[r2SCAN+rVV10] monoclinic K3ScSb2Se6 in C2/m: cell volume per atom = 27.8 Å³ per atom
[r2SCAN+rVV10] trigonal Hf2TaS2Se4 in P3m1, +1.6% uniaxial strain along [0001]: cell volume per atom = 23.5 Å³ per atom
[hybrid DFT (HSE06)] monoclinic Zn4Fe4Rh3VO16 in C2/m: cell volume per atom = 10.8 Å³ per atom
[r2SCAN+rVV10] BaPt2BiSb in P21/m: cell volume per atom = 25.1 Å³ per atom